First-principles data

r²SCAN+U+rVV10 predicts that CaMn3Cl8 (R-3m) has a net spin moment of 0.00 μB/atom.
r²SCAN+U predicts that Mg3Co2Mn2O8 (C2/m) has a net spin moment of 0.13 μB/atom.